DFT results

crystal, symmetry, method, remark, result
YNp3Sb4, No. 221, PET-OMat-S (machine-learned potential), -, unit cell volume (8 atoms) 243.8 Å³
Hf3Ru3As2Te, No. 189, r²SCAN+rVV10, -, unit cell volume (Z = 1) 151.0 Å³; volume per atom 16.78 Å³
SnCuO2, No. 8, DFT-LDA, -, unit cell volume (16 atoms) 219.5 Å³
Ti6VAl5, P2/m, r2SCAN meta-GGA, -, unit cell volume 191.1 Å³; number of formula units Z 1
ScCdGaAl, No. 47, HSE06 hybrid DFT, -, unit cell volume (4 atoms) 74.33 Å³; volume per atom 18.58 Å³
ordered Ti4Sn0.5Ge0.5N2O, No. 44, r2SCAN meta-GGA, -, unit cell volume 372.7 Å³; number of atoms in the cell 32
CaY2HfP4, P2/m, r2SCAN meta-GGA, -, unit cell volume (Z = 1) 174.0 Å³
ordered Ba2.5Ca0.5Mg2, No. 123, MACE-MPA-0 (machine-learned potential), -, unit cell volume 428.8 Å³; number of atoms in the cell 10
HfNi2Sb, No. 194, PET-OMat-S (machine-learned potential), -, unit cell volume 127.0 Å³; number of atoms in the cell 8
TiNbMo4, Cmmm, DFT (PBEsol), -, unit cell volume (Z = 2) 187.7 Å³
GaAlSSe2, No. 9, PET-OMat-S (machine-learned potential), -, unit cell volume 502.4 Å³; number of formula units Z 4
chromous orthosilicate (Cr2SiO4), No. 70, revPBE+D3, D3 may have made this false, unit cell volume (Z = 8) 597.0 Å³